DFT-r2SCAN run on Mn8N (I4/mmm) finished: plasma frequency = 3.27 eV, rms Fermi velocity = 3.04 ×10⁵ m/s, resistivity times mean free path = 15.3 ×10⁻¹⁶ Ω m², lowest plasma frequency = 3.26 eV, highest plasma frequency = 3.27 eV, resistivity times mean free path along best axis = 15.1 ×10⁻¹⁶ Ω m²
rev-vdW-DF2 run on rhombohedral Sb (R-3m) finished: density = 6.45 g/cm³, states at Fermi level = 0.08 per eV per atom; vs observed: density = 6.69 g/cm³ (grey)
DFT-r2SCAN run on PdSm2BaO5 (P4/mbm) finished: field gradient Vzz (Ba) = -7.11 ×10²¹ V/m², field gradient's asymmetry (Ba) = 0.00, quadrupole coupling size (Ba) = 40.6 MHz, highest NQR line (Ba) = 20.3 MHz
DFT-r2SCAN run on CaNi2Zn2 (I4/mmm) finished: permittivity at 633 nm (ε1) = -9.4, permittivity at 633 nm (ε2) = 14